CdTl2SiSe4 [I-42m] by r²SCAN => cell volume 440.8 Å³, number of atoms in the cell 16, volume per atom 27.55 Å³
SiGe2P4 [P21/m] by LDA => volume of the conventional unit cell 306.1 Å³, number of atoms in the cell 14
Pb2TiVO6 [I4mm] by r²SCAN => volume of the conventional unit cell 269.0 Å³, number of formula units Z 2
ZrZnGa2 [P4/mmm] by MACE-MPA-0 (machine-learned potential) => unit-cell volume 67.47 Å³, number of formula units Z 1, volume per atom 16.87 Å³